We ran PBEsol+DMFT on vanadium(IV) sulfide (VS2) [R-3m, No. 166] and found that its electronic heat capacity coefficient γ is 11.001 mJ/(mol K²). When RhPb2 [Fm-3m] is calculated with PBEsol+DMFT, the electronic heat capacity coefficient γ is 3.801 mJ/(mol K²). When WRh3 [P63/mmc] is calculated with PBEsol+DMFT, the electronic heat capacity coefficient γ is 7.940 mJ/(mol K²). We ran PBEsol+DMFT on HfMoC [Fmmm] and found that its electronic heat capacity coefficient γ is 3.804 mJ/(mol K²). We ran PBEsol+DMFT on TiTe2 [P63/mmc] and found that its electronic heat capacity coefficient γ is 2.505 mJ/(mol K²). We ran PBEsol+DMFT on Nb3B4 [Immm, No. 71] and found that its electronic heat capacity coefficient γ is 5.187 mJ/(mol K²). We ran PBEsol+DMFT on Fe9Se4S4 [I4/mmm, No. 139] and found that its electronic heat capacity coefficient γ is 236.5 mJ/(mol K²). As measured, unstrained Nb3Sn (A15, Pm-3n) has a Sommerfeld coefficient of 54.8 mJ/(mol K²). We ran PBEsol+DMFT on A15 niobium-three-tin (Nb3Sn) (under uniaxial strain of -2% in the [111] direction) and found that its electronic heat capacity coefficient γ is 19.276 mJ/(mol K²). We ran PBEsol+DMFT on RhCaP [P63/mmc, No. 194] and found that its electronic heat capacity coefficient γ is 4.650 mJ/(mol K²). When ZnNiRuY2 [Imm2, No. 44] (biaxially strained by +2% in the (001) plane) is calculated with PBEsol+DMFT, the electronic heat capacity coefficient γ is 10.450 mJ/(mol K²). When Ag2CdPd4 [Immm, No. 71] is calculated with PBEsol+DMFT, the electronic heat capacity coefficient γ is 7.091 mJ/(mol K²). When PbCo2Ge2 [P-3m1, No. 164] is calculated with PBEsol+DMFT, the electronic heat capacity coefficient γ is 16.380 mJ/(mol K²). We ran PBEsol+DMFT on Mn4NbP2 [P42/mnm, No. 136] and found that its electronic heat capacity coefficient γ is 27.531 mJ/(mol K²). When ordered TiAuAl0.5In0.5 [Amm2, No. 38] is calculated with PBEsol+DMFT, the electronic heat capacity coefficient γ is 9.015 mJ/(mol K²). We ran PBEsol+DMFT on CoCr8 [C2/m, No. 12] and found that its electronic heat capacity coefficient γ is 56.817 mJ/(mol K²). When CuIr2Nb [P4/mmm, No. 123] is calculated with PBEsol+DMFT, the electronic heat capacity coefficient γ is 2.364 mJ/(mol K²). We ran PBEsol+DMFT on Pd4RuFe3Sc8 [I4/mmm, No. 139] (12 GPa) and found that its electronic heat capacity coefficient γ is 10.62 mJ/(mol K²). We ran PBEsol+DMFT on CoRuHfP2 [I-4m2, No. 119] and found that its electronic heat capacity coefficient γ is 5.860 mJ/(mol K²). When Fe2Se3 [R-3] is calculated with PBEsol+DMFT, the electronic heat capacity coefficient γ is 34.735 mJ/(mol K²). When NiPt2Ge [Fmmm, No. 69] is calculated with PBEsol+DMFT, the electronic heat capacity coefficient γ is 2.752 mJ/(mol K²). We ran PBEsol+DMFT on Heusler SnFe2Ti [Fm-3m, No. 225] ([001], [110] shear strain component = +5.4%) and found that its electronic heat capacity coefficient γ is 1.428 mJ/(mol K²). We ran PBEsol+DMFT on Au2Ti [I4/mmm, No. 139] (under uniaxial strain of +2.4% in the [100] direction) and found that its electronic heat capacity coefficient γ is 8.925 mJ/(mol K²). We ran PBEsol+DMFT on CuPt4Ni3 [P4/mmm, No. 123] (uniaxial ε_[001] = +3%, ε⊥ = 0) and found that its electronic heat capacity coefficient γ is 57.592 mJ/(mol K²). We ran PBEsol+DMFT on Rh2YMgGe2 [P-3m1, No. 164] and found that its electronic heat capacity coefficient γ is 6.900 mJ/(mol K²).